Simulation summary

We ran DFT-r2SCAN on tetragonal YSc2Al intermetallic (space group P4/mmm, No. 123) and found that its Bader partial charge averaged over Y sites is 0.96 e, its Bader partial charge averaged over Sc sites is 0.67 e and its Bader partial charge averaged over Al sites is -2.31 e. When monoclinic In2Ga4N4SbP (space group Cm, No. 8) is calculated with DFT-PBEsol, the volume per atom is 15.9 Å^3/atom.